Computed values

rhombohedral AuSiAs in R3m; HLE16; ε∞ (isotropic average) 9.046; long-wavelength refractive index n∞ averaged over polarisation directions 3.008
amorphous Si37Ge23Te40; r2SCAN+rVV10 (remark: a learned potential made the glass); mass density 4.437 g/cc; Young's modulus E 37.2 GPa; mean coordination number (MCN) 3.20; bond length averaged over all bonds 2.514 Å; energy of formation 0.0936 eV/atom
monoclinic Sr2SiGeO6 in P21; LDA; me* 0.43 m0
monoclinic Nb3MoO8 in Cm; r2SCAN+U; max. atomic-sphere spin moment ms 1.60 Bohr magnetons
triclinic Hf7TiO16 in P1, oxygen vacancy defect, Wyck. 1a, frac. coords. 0.36 0.12 0.3; r2SCAN with HSE06 band edges (remark: further charges may be stable); number of unpaired electrons in the +2 charge state 0.00; number of unpaired electrons in the +1 charge state 1; number of unpaired electrons in the 0 charge state 0.00
RbVSe2 in Fddd; r2SCAN+rVV10; gravimetric heat capacity at constant volume (298 K) 0.320 kJ/(kg K)
orthorhombic LaCu2AsP in Cmmm; PET-OMat-S (machine-learned potential); polycrystalline shear wave velocity 2.237 km/s; Debye temperature from elastic constants 285.1 K
HgZn2Te3 in C2; PBEsol; me* 0.20 m0
tetragonal Rh2IrGa3 in P4/mmm; r²SCAN; volume-normalized absorption cross section of a small nanosphere in water (400–700 nm) 15 μm²/μm³; volume-normalized absorption cross section of a small nanosphere in water (700–1350 nm) 7.2 μm²/μm³
Ca3Cu8Ag in R3m; r²SCAN; first-neighbor distance r(Cu–Cu) 2.53 Å; nearest-neighbour Ca–Cu distance 2.87 Å; nearest-neighbour Cu–Ag distance 2.90 Å
monoclinic ZrO2 in P21/c, Mg on Zr's site next to Ta on Zr's site; HSE06; total spin moment for q = -1 0 Bohr magnetons; total spin moment for q = -2 1 Bohr magnetons
(110)-oriented orthorhombic Fe2CoPtB2 surface in Fmm2, 3.7 Å thick film; HSE06; calculated band gap Eg 0.00 eV
Ba3ThZr2O9 in P-3m1; r²SCAN; electric field gradient Vzz at Th -21.1 ×10²¹ V/m²; (Vxx − Vyy)/Vzz at the Th site 0.00; magnitude of the Th quadrupole coupling constant 1583 MHz; highest-frequency Th NQR line 475 MHz; electric field gradient Vzz at Zr 0.96 ×10²¹ V/m²; (Vxx − Vyy)/Vzz at the Zr site 0.00
Mg2Cd3Zn3S8 in Pm, Cu substituting for Mg (site 2 of 2), 1 in 4; PBEsol (remark: doubtful: the moment doesn't fit the electron count, so bands are partly filled on this k-mesh); total magnetic moment per cell 0.557 Bohr magnetons; largest local magnetic moment (spin contribution) 0.200 Bohr magnetons
rhombohedral Ca2IrAl in R3m; r2SCAN+rVV10 (remark: metallic, and in good metals electrons carry most of the heat); ratio of bulk modulus to shear modulus 2.96; longitudinal sound velocity 3.38 km/s; vt 1.63 km/s; average sound speed v_avg 1.83 km/s; characteristic Debye temperature Θ 179 K; κL,min 0.40 W/m-K
Ni6Cu5In in P2/m; r²SCAN; ρ × λ (worst axis) 13.0 ×10⁻¹⁶ Ω m²